## zincblende indium(III) phosphide, C–Mg defect pair (C$_\text{P}$–Mg$_\text{In}$)
DFT-HSE06 results
remark: the host may rearrange around C_P–Mg_In(+2); shallow levels aren't counted
highest stable charge: 2 e

## theta-aluminium oxide, Si–Si defect pair (Si$_\text{Al}$–Si$_\text{Al}$)
DFT-HSE06 results
remark: shallow levels aren't counted
highest stable charge: 2 e
lowest stable charge: -2 e

## MgO (magnesia) [Fm$\bar{3}$m], Al–Ga defect pair (Al$_\text{Mg}$–Ga$_\text{Mg}$)
DFT-HSE06 results
remark: shallow levels aren't counted
highest stable charge: 2 e
lowest stable charge: 0 e

## cubic gallium(III) phosphide, Mg–H defect pair (Mg$_\text{Ga}$–H$_\text{i}$)
DFT-HSE06 results
remark: shallow levels aren't counted
highest stable charge: 0 e
lowest stable charge: -2 e

## zincblende gallium(III) arsenide, C–Ga defect pair (C$_\text{As}$–Ga$_\text{As}$)
DFT-HSE06 results
remark: shallow levels aren't counted
highest stable charge: 1 e
lowest stable charge: -3 e

## cubic boron nitride, Mg–Si defect pair (Mg$_\text{B}$–Si$_\text{B}$)
DFT-HSE06 results
remark: shallow levels aren't counted
highest stable charge: 1 e
lowest stable charge: 0 e

## diamond cubic silicon, Se–F defect pair (Se$_\text{Si}$–F$_\text{i}$)
DFT-HSE06 results
remark: shallow levels aren't counted
highest stable charge: 1 e
lowest stable charge: 0 e

## monoclinic HfO2 [P21/c], Sn on Hf's site next to Sn on Hf's site
DFT-HSE06 results
remark: shallow levels aren't counted
highest stable charge: 1 e

## 2H-MoS2 [P63/mmc], Cl on S's site next to Nb on Mo's site
DFT-HSE06 results
remark: shallow levels aren't counted
highest stable charge: 0 e
lowest stable charge: -1 e

## beta-Ga2O3 [C2/m], Li on Ga's site next to Sn on Ga's site
DFT-HSE06 results
remark: shallow levels aren't counted
highest stable charge: 2 e
lowest stable charge: -1 e

## zincblende zinc(II) selenide [F$\bar{4}$3m], zinc divacancy (V$_\text{Zn}$–V$_\text{Zn}$)
DFT-HSE06 results
remark: v_Zn–v_Zn(0) can rearrange into a lower defect; the host may rearrange around v_Zn–v_Zn(0); v_Zn–v_Zn can rearrange into a lower defect; shallow levels aren't counted
highest stable charge: 0 e

## bixbyite indium sesquioxide [Ia$\bar{3}$], Hf–O defect pair (Hf$_\text{In}$–O$_\text{i}$)
DFT-HSE06 results
remark: shallow levels aren't counted
highest stable charge: 2 e
lowest stable charge: -1 e

## wurtzite beryllia, vacancy–H defect pair (V$_\text{O}$–H$_\text{i}$)
DFT-HSE06 results
remark: shallow levels aren't counted
highest stable charge: 3 e
lowest stable charge: -3 e

## CuAu-I ordered InGaAs$_{2}$, S–vacancy defect pair (S$_\text{As}$–V$_\text{Ga}$), compositionally ordered alloy
DFT-HSE06 results
remark: S_As–v_Ga(0) may not be converged; shallow levels aren't counted
highest stable charge: 0 e

## 3C-silicon carbide [F$\bar{4}$3m], B–B defect pair (B$_\text{Si}$–B$_\text{Si}$)
DFT-HSE06 results
remark: shallow levels aren't counted
highest stable charge: 0 e
lowest stable charge: -2 e

## rutile GeO2 [P42/mnm], Ga on Ge's site next to Si on Ge's site
DFT-HSE06 results
remark: shallow levels aren't counted
highest stable charge: 1 e
lowest stable charge: -1 e